We ran r²SCAN on Sc2Ru (space group #139) and found that its cell volume is 119.0 Å³ and its number of atoms in the cell is 6. We ran r2SCAN+U on La2NiGaO6 (space group #14) and found that its unit cell volume (Z = 2) is 233.8 Å³. When Mg2PbAsBr3 (space group #123) is calculated with PET-OMat-S (machine-learned potential), the cell volume (7 atoms) is 198.0 Å³. When Sn2Si5C (space group #82) is calculated with GGA-PBEsol, the volume of the unit cell (16 atoms) is 314.8 Å³ and the volume per atom is 19.68 Å³. We ran SevenNet-0 (machine-learned potential) on WAl (space group #227) and found that its unit cell volume is 252.7 Å³ and its number of formula units Z is 8. We ran PET-OMat-S (machine-learned potential) on Ti5Ta (space group #65) and found that its unit cell volume is 208.5 Å³ and its number of atoms in the cell is 12. When InAl3Sb4 (space group R3m) is calculated with CHGNet 0.3.0 (machine-learned potential), the unit cell volume (hexagonal axes, 24 atoms) is 754.0 Å³. When HfIr2Ga (space group I4/mmm) is calculated with MS1, the cell volume V (Z = 2) is 122.3 Å³ and the volume per atom is 15.29 Å³. When ZrTaAu8 (space group #65) is calculated with GGA-PBEsol, the conventional cell volume (20 atoms) is 348.3 Å³. We ran LDA on Li2CuO2 (space group #12) and found that its cell volume is 185.0 Å³ and its number of atoms in the cell is 20. We ran r²SCAN on YbMnRhGe2 (space group I-4m2) and found that its cell volume (Z = 2) is 175.4 Å³. When Ca2Fe2OS2F2 (space group I4/mmm) is calculated with GGA-PBEsol, the volume of the unit cell (18 atoms) is 250.0 Å³ and the volume per atom is 13.89 Å³. We ran r²SCAN on RaSeF6 (space group #166) and found that its unit-cell volume (hexagonal axes) is 377.0 Å³, its number of formula units Z is 3 and its volume per atom is 15.71 Å³. We ran LDA on Zn2In2S5 (space group #164) and found that its volume of the unit cell (Z = 1) is 166.3 Å³. We ran GFN1-xTB (tight binding) on Sn5Si3 (space group #115) and found that its cell volume V is 230.3 Å³ and its number of formula units Z is 1. We ran LDA on Ta4RhAl11 (space group #21) and found that its conventional cell volume (32 atoms) is 486.7 Å³. We ran r²SCAN on LiNi3H4 (space group #221) and found that its unit cell volume (Z = 1) is 49.36 Å³. When TcAu2Tl5 (space group #11) is calculated with r²SCAN, the conventional cell volume (80 atoms) is 2058 Å³. When TaCoNiSi2 (space group #119) is calculated with GGA-PBE, the unit cell volume is 128.1 Å³ and the number of atoms in the cell is 10. When argutite (GeO2) is calculated with GGA-PBEsol, the volume of the conventional unit cell is 56.55 Å³ and the number of formula units Z is 2. We ran GGA-PBE on PbSnSSe (space group #160) and found that its volume of the conventional unit cell (hexagonal axes, Z = 3) is 336.7 Å³ and its volume per atom is 28.06 Å³. When GaAl2As3 (space group P3m1) is calculated with GFN1-xTB (tight binding), the conventional cell volume is 134.6 Å³, the number of atoms in the cell is 6 and the volume per atom is 22.43 Å³. We ran r2SCAN+rVV10 on VNiGa (space group #107) and found that its volume of the conventional unit cell is 73.69 Å³ and its number of formula units Z is 2. We ran LDA on nadorite (PbSbO2Cl) and found that its volume of the conventional unit cell is 355.8 Å³ and its number of formula units Z is 4.